Calculated properties

tetragonal Au₂SrBa₄O₈ in I4/mmm, tetragonal
functional: r²SCAN+D4
hole eff. mass (directional harmonic avg.): 1.947 m₀

monoclinic C₇H₈N₄Te in P2₁, monoclinic, -1% biaxial strain parallel to (010)
functional: HSE06+D3
remark: doubtful
hole eff. mass (directional harmonic avg.): 8.291 m₀

tetragonal InCuMg₂S₄ in I-42m, tetragonal
functional: DFT (LDA)
hole eff. mass (directional harmonic avg.): 0.523 m₀
isotropic shear modulus μ (Hill approximation): 22.43 GPa
Young's modulus (Voigt–Reuss–Hill average): 60.91 GPa
elastic modulus C11: 88.14 GPa
elastic modulus C12: 64.63 GPa
elastic modulus C13: 61.99 GPa

CCl3F3Si in C2/m, +2.4% uniaxial strain along [100]
functional: rVV10
hole eff. mass (directional harmonic avg.): 2.504 m₀
energy difference ΔE with respect to the unstrained lattice: 0.551 meV atom⁻¹
longitudinal stress in uniaxial tension (+) or compression (−): 0.350 GPa

CaSnSeO6 in P312
functional: DFT-r2SCAN
hole eff. mass (directional harmonic avg.): 3.959 m₀

tetragonal SnSrK₂Te₄ in I-42m, tetragonal
functional: DFT-r2SCAN
hole eff. mass (directional harmonic avg.): 0.928 m₀

orthorhombic InCu₂BSe₄ in Aem2, orthorhombic
functional: DFT-r2SCAN
remark: doubtful: the gap is so narrow that the bands may be inverted
hole eff. mass (directional harmonic avg.): 0.178 m₀

tetragonal Rb₂GeCl₅Br in I4mm, tetragonal
functional: DFT-PBEsol
remark: doubtful
hole eff. mass (directional harmonic avg.): 1.224 m₀